Compound; Functional; Result
RuB2 (210) (ruthenium diboride type)–Pt3Sn (111) interface; r2SCAN+rVV10; "work of separation 3.27 J/m²; work of adhesion (at most twice the metal's surface energy) 3.27 J/m²; spacing 1.27 Å"
SrO (100) deposited on MgIn2S4 (100); r2SCAN+rVV10; "work of separation 0.59 J/m²; shortest distance across 2.11 Å; interface dipole -2.60 eV"
Ag(111) on TaN-ended TaN(0001) (ε-TaN structure); r2SCAN+rVV10; "work of separation 1.51 J/m²; work of adhesion (at most twice the metal's surface energy) 1.51 J/m²; contact angle 77 degrees; spacing 2.38 Å"
monoclinic Ga2O3 (100) deposited on ZrS2 (0001); r2SCAN+rVV10; "work of separation 0.396 J/m²; shortest distance across 2.86 Å; interface dipole 0.494 eV"